compound & symmetry & functional & energy above the ground-state hull [meV/atom] & atomization energy per atom [eV per atom] & density [g cm⁻³] \\
\hline
monoclinic Rb2CeBr4F2 & C2/m & r2SCAN+rVV10 & 67 & 4.02 & 4.14 \\